First-principles data

1. BaSrSeTe (space group R3m): DFT-PBEsol hole mass (harmonic mean over directions) 0.407 m_e
2. F6MoNaRb2 (space group Fm-3m): r²SCAN+U Curie Weiss temperature -1.4 K
3. Li3MoO8P2 (space group C2/m): r²SCAN+U shifted to the HSE06 gap onset of direct absorption at 1 per μm 4.27 eV, calculated onset above band gap 0.24 eV, onset of direct absorption at 10 per μm 4.40 eV, direct absorption at 589 nm 0.00 per μm, efficiency of an ideal solar cell 0.5 μm thick by direct absorption 0.0 %
4. AlCu3Ti2 (space group P6_3/mmc): DFT (r2SCAN) electrons per atom (filled shells, Ti 3d) 2.9, band centre from the Fermi level (filled shells, Ti 3d) -1.36 eV, electrons per atom (filled shells, Cu 3d) 9.7, band centre from the Fermi level (filled shells, Cu 3d) -3.38 eV, electrons per atom (filled shells, Al 3p) 2.9, band centre from the Fermi level (filled shells, Al 3p) -3.00 eV